Computed values

We ran DFT-LDA on simple cubic Si and found that its conventional cell volume (1 atom) is 15.56 Å³.
We ran r²SCAN on Pd6Al in R-3m and found that its cell volume V (hexagonal axes) is 311.0 Å³ and its number of atoms in the cell is 21.
When TaZrCN in R3̄m is calculated with SevenNet-0 (machine-learned potential), the volume of the unit cell (hexagonal axes) is 284.7 Å³ and the number of atoms in the cell is 24.
We ran HSE on Sr₁₂Ta₇IO₃₂ in P1 and found that its cell volume is 811.7 Å³ and its number of atoms in the cell is 52.
When Li₂GaBS₄ in Pc is calculated with HSE, the unit-cell volume (Z = 4) is 556.2 Å³.
When Hf₃Bi intermetallic in I4/mmm is calculated with r²SCAN, the cell volume V (8 atoms) is 180.9 Å³.
We ran SevenNet-0 (machine-learned potential) on the palladium nickel germanide PdNiGe₂ in P2₁/c and found that its conventional cell volume is 242.1 Å³ and its number of atoms in the cell is 16.
When rock salt NbC in Fm3̄m is calculated with GGA-PBEsol, the conventional cell volume is 88.01 Å³ and the number of atoms in the cell is 8.